Simulation summary

Ga0.11Ge0.21Te0.333Se0.347 glass was studied in r2SCAN+D3 (remark: a learned potential made the glass), where its formation energy per atom equals -0.172 eV atom⁻¹. Ge0.19Sb0.22Se0.59 glass was studied in r2SCAN+D3 (remark: a learned potential made the glass), where its formation energy per atom equals -0.178 eV atom⁻¹. Within r2SCAN+D3, Ge0.13Si0.05Te0.722Se0.098 glass (remark: a learned potential made the glass) is found to have a formation energy per atom of 0.030 eV atom⁻¹. amorphous Si69Al31 oxynitride with 24% N was studied in r2SCAN meta-GGA (remark: a learned potential made the glass), where its formation energy per atom equals -2.440 eV atom⁻¹.